DFT results

[PBEsol+DMFT at 600 K with a fixed double counting, paramagnetic] gamma2-Al₈Mn₅ [R3m, No. 160], double counting: fixed, kelvin: 600: paramagnet's gap by DMFT = 0.0 eV, paramagnet's largest lasting local moment along one axis by DMFT = 2.8 μB, largest instantaneous local moment along one axis by DMFT = 3.11 μB
[r²SCAN, for the best-conducting or the mean polarisation] Ru₂BaGe₂ [Fddd, No. 70]: energy of the lowest plasmon for the best-conducting or the mean polarisation = 12.25 eV